Calculated properties

Pt5AlSb [P4/mmm]; DFT-r2SCAN; G-modulus: 75.1 GPa; Young's modulus of elasticity: 201 GPa; Poisson's ratio: 0.34; density: 16 g/cc; hydrostatic bulk modulus: 204 GPa; universal elastic anisotropy (AU): 0.41
ordered Sc3In0.75Al0.25 [P4/mmm]; DFT-r2SCAN; Fermi-level DOS projected onto Sc 3d orbitals (per eV per Sc atom): 0.70; Fermi-level DOS projected onto In 5s orbitals (per eV per In atom): 0.003; Fermi-level DOS projected onto In 5p orbitals (per eV per In atom): 0.16; Fermi-level DOS projected onto Al 3p orbitals (per eV per Al atom): 0.17
strontium indate [Pnma], -2% biaxial strain in the (010) plane; DFT-PBEsol; strain energy: 8.496 meV per atom; mean biaxial stress (tension positive): -5.199 GPa
La2NiAl7 [I41md]; DFT-r2SCAN; ratio of absorption cross-section to particle volume for a small sphere suspended in water at wavelengths of 400 to 700 nm: 12 μm²/μm³; ratio of absorption cross-section to particle volume for a small sphere suspended in water at wavelengths of 700 to 1350 nm: 4.2 μm²/μm³